DFT results

Q: What does SOGGA give for the copper aluminum chloride CuAlCl4 (No. 82)?
A: The conventional cell volume (12 atoms) is 291.0 Å³ and the volume per atom is 24.25 Å³.

Task: estimate the PBE result for MgN2O6 (No. 122).
Answer: unit cell volume 558.0 Å³ and number of formula units Z 4

Task: estimate the r2SCANh result for the yttrium bismuth chromium oxide Y6Bi17CrO36 (No. 1).
Answer: cell volume (60 atoms) 1013 Å³

Q: What does PBEsol give for the vanadium molybdenum oxide V2MoO6 (No. 136)?
A: The volume of the conventional unit cell is 178.9 Å³, the number of atoms in the cell is 18 and the volume per atom is 9.940 Å³.

Q: What does PBEsol give for the potassium indium selenide KInSe2 (No. 122)?
A: The unit-cell volume (16 atoms) is 507.9 Å³ and the volume per atom is 31.75 Å³.

Task: estimate the r²SCAN result for the hafnium zirconium titanium nitride HfZrTiN3 (No. 186).
Answer: unit-cell volume 133.1 Å³ and number of atoms in the cell 12

Task: estimate the PBEsol result for AlPd3 intermetallic (No. 166).
Answer: unit cell volume (hexagonal axes) 171.1 Å³ and number of formula units Z 3

Q: What does HSE06 give for the tin lead silicide Sn3PbSi2 (No. 44)?
A: The unit cell volume (Z = 2) is 365.4 Å³.

Task: estimate the SCAN result for HfPd intermetallic (No. 51).
Answer: volume of the conventional unit cell (4 atoms) 70.50 Å³

Task: estimate the vdW-DF2 result for HgZnS2 (P63mc).
Answer: unit cell volume (8 atoms) 207.7 Å³

Task: estimate the r²SCAN result for Al3N2P (P3m1).
Answer: conventional cell volume (12 atoms) 159.1 Å³

Q: What does r²SCAN give for the lithium lanthanum tantalum oxide LiLa2TaO6 (No. 87)?
A: The cell volume is 251.0 Å³, the number of atoms in the cell is 20 and the volume per atom is 12.55 Å³.